{"compound": "W₂MoTe₄", "space_group": "No. 2", "method": "r2SCAN+rVV10", "unit-cell volume (14 atoms) [Å³]": 359.7}
{"compound": "NiSi", "space_group": "C2/m", "method": "HSE12s", "unit-cell volume [Å³]": 98.22, "number of atoms in the cell": 8, "volume per atom [Å³]": 12.28}
{"compound": "NbVWSe8", "space_group": "Cm", "method": "PBEsol", "unit-cell volume (Z = 2) [Å³]": 646.3, "volume per atom [Å³]": 29.38}
{"compound": "NaCuHfS₃", "space_group": "No. 63", "method": "r2SCAN", "unit-cell volume (Z = 4) [Å³]": 460.8}
{"compound": "Ga₂SbP₂As", "space_group": "No. 25", "method": "PET-MAD-S 1.6 (machine-learned potential)", "unit-cell volume [Å³]": 292.0, "number of atoms in the cell": 12}
{"compound": "ScHfRuIn", "space_group": "No. 99", "method": "BEEF-vdW", "unit-cell volume [Å³]": 78.76, "number of atoms in the cell": 4, "volume per atom [Å³]": 19.69}
{"compound": "Hf₄TiC₂N₃", "space_group": "No. 71", "method": "PBEsol", "unit-cell volume (20 atoms) [Å³]": 227.7}
{"compound": "Ca₃Hg₄Po", "space_group": "No. 166", "method": "r2SCAN", "unit-cell volume (hexagonal axes) [Å³]": 1356, "number of formula units Z": 6}